Simulation summary

formula; symmetry; theory; remark; result
Y2Ni2O7; No. 227; r2SCAN; -; magnetic moment 0.00 μB/formula unit
Sr6Sb3P; No. 167; r²SCAN+rVV10; -; net moment 0.00 μB/formula unit
FePtNi2; No. 25; PBEsol; another spin order may be lower; total spin moment per formula unit 4.74 μB
GaGe2Sb; No. 160; r2SCAN; -; magnetic moment per formula unit 0.00 μB
MnPtO4; I41md; AM05; -; net moment 0.00 μB/formula unit
Pt5Ni; No. 6; LDA; another spin order may be lower; net moment 1.38 μB/formula unit
Tm3PbC; No. 221; HSE06; other calculations of this phase find no net moment; total magnetic moment 6.09 μB per formula unit
1T-VBr2; -; LDA; not the ground state; net moment 3.0 μB/formula unit
Cs2RhF4Cl2; No. 139; HSE03; -; total magnetic moment 1.00 μB per formula unit
SrBePF; No. 129; HSE06; -; magnetic moment 0.00 μB per formula unit
La4Ge3S12; No. 161; r²SCAN+rVV10; -; total spin moment 0.00 μB/formula unit
Sr2MgSb2; No. 72; PBE; -; total magnetic moment 0.00 μB per formula unit
Ag4CrSnO6; No. 182; PBE+U; another spin order may be lower; total magnetic moment 2.00 μB per formula unit
Ti3AuN; Pm-3m; r²SCAN+rVV10; -; net magnetic moment 1.16 μB/formula unit
Cu6RhO8; No. 2; r2SCAN; -; magnetic moment 0.83 μB per formula unit
Cs2NbBr5Cl; No. 107; r²SCAN+rVV10; -; total spin moment per formula unit 0.00 μB
Mn2CoGe; No. 123; HSE03; doubtful: it relaxed to a cell whose proportions differ from the given one's by over 8%; net magnetic moment 10.18 μB/formula unit
Mg2Mn4As3; P4/nmm; r2SCAN; the magnetic order is undecided; net magnetic moment 0.00 μB/formula unit
PdSi2Se5; No. 8; r²SCAN+rVV10; -; net moment 0.00 μB/formula unit
Li7Ag32AuF40; No. 75; r2SCAN; the magnetic order is undecided; total spin moment 1.01 μB/formula unit
perovskite-type GdRh3B; -; LDA; -; total magnetic moment 7.02 μB/formula unit
VPt; No. 221; r2SCAN; -; magnetic moment per formula unit 2.56 μB
NF3; No. 205; r²SCAN+rVV10; -; magnetic moment per formula unit 0.00 μB
CsAu5Sn4; No. 164; PBE; -; total spin moment 0.00 μB per formula unit
La2WO4(TeO3)2; No. 15; r²SCAN+rVV10; -; magnetic moment 0.00 μB per formula unit
Y4CuGa3; No. 123; r2SCAN; -; magnetic moment per formula unit 0.00 μB
Ba6Os2N6O; No. 148; PBEsol; -; net moment 1.16 μB/formula unit
ilmenite NaSbO3; R-3; LAK; -; net magnetic moment 0.00 μB per formula unit
Sr(NO3)2; Pa-3; PBEsol; -; net magnetic moment 0.00 μB/formula unit
infinite-layer SrCuO2; -; HSE06+D3; -; total spin moment 0.00 μB/formula unit
Hg12Cd11NiO24; No. 12; r2SCAN; the magnetic order is undecided; total spin moment 2.00 μB/formula unit
CuCrO4; No. 14; r²SCAN+rVV10; the magnetic order is undecided; magnetic moment per formula unit 1.00 μB